Simulation summary

crystal & symmetry & case & theory & remark & result & measured \\
\hline
BiMg2FeO6 & R3 & - & r2SCAN+U & - & DOS effective mass md* of the conduction band 0.51 mₑ; CB effective density of states at 300 K 9.1e+18 cm^-3; CB1–CB2 separation within the CBM spin channel 0.53 eV; hole effective mass 3.6 mₑ; density of states effective mass of holes 5.3 mₑ; effective density of states at the valence band edge at 300 K 3.1e+20 cm^-3 & - \\
alpha-Al2O3 & R-3c & Mg on Al's site & DFT-r2SCAN & - & (0/-1) defect level above the top of the valence band 0.21 eV & Al2O3 (sapphire, R-3c): defect level above the valence band 0.7 eV (single crystal, for Mg, 220 to 300 K, acceptor, thermal energy to free trapped hole, compensated crystals after UV excitation, thermal recombination kinetics) \\
orthorhombic MgSiN2 & Pna21 & - & AFQMC on cohesion (against r2SCAN) & - & auxiliary-field quantum Monte Carlo correction to the cohesive energy 0.03 eV atom⁻¹ & - \\
CuOsBr6 & C2/m & 189Os Mössbauer spectrum & r2SCAN+rVV10 & - & Os IS (vs. 189Ir source) 1.06 mm/s & - \\
Sr-åkermanite (Sr2MgSi2O7) & P-421m & (100) surface, ending in O over Sr & DFT-r2SCAN & - & ESS − EV (filled surface states) 1.21 eV; depth of empty surface states below the conduction band minimum 0.25 eV; isotropic surface stress f (tensile positive) 0.6 N/m & - \\
LiPoO2Br & P21/m & - & DFT-r2SCAN & - & energy above the convex hull 0.0 meV/atom; cohesive energy 3.52 eV atom⁻¹; density ρ 5.81 g/cm³; formation enthalpy with spin-orbit coupling -1.250 eV atom⁻¹ & - \\
tetragonal Ca3Mn2Ge3O12 garnet & - & at 600 K & r2SCAN+U & - & wavenumber below which modes carry 50% of the heat in a polycrystal with 100 nm grains 64 1/cm; wavenumber below which modes carry 90% of the heat in a polycrystal with 100 nm grains 225 1/cm & - \\
monoclinic zirconium dioxide & P21/c & (Cl_O–Ca_Zr) defect complex & DFT-r2SCAN & the host may rearrange around Ca_Zr–Cl_O(+2); a lower state of Ca_Zr–Cl_O(+2) may be missing; the host may rearrange around Ca_Zr–Cl_O(+1) & (+2/+1) defect level above the top of the valence band -0.11 eV & - \\
RbBS3 & P21/c & - & DFT-r2SCAN & - & root-mean-square displacement of rubidium atoms along a at 298 K 0.167 Å; √⟨u_b²⟩ of Rb at 298 K 0.169 Å; Rb c-axis RMS displacement at 298 K 0.201 Å; root-mean-square displacement of boron atoms along a at 298 K 0.130 Å; √⟨u_b²⟩ of B at 298 K 0.125 Å; B c-axis RMS displacement at 298 K 0.103 Å & - \\
InAl2NP2 & Imm2 & +3% biaxial strain in the (001) plane, other dimensions held & DFT-HSE06 & - & calculated Eg^dir 1.561 eV & - \\
CaCd2 & P63/mmc & (10-10) surface, 15.4 Å film & DFT-HSE06 & - & workfunction 3.2 eV & - \\
Tl3La3ZrS8 & R-3m & - & r2SCAN+rVV10 shifted to the HSE06 gap & - & static index of refraction (electronic only) 2.53; high-frequency dielectric constant 6.41; RI at 589 nm 2.77; static electronic birefringence 0.019; birefringence Δn at 589 nm 0.061; threshold energy for direct absorption of 1 per micrometer 2.54 eV & - \\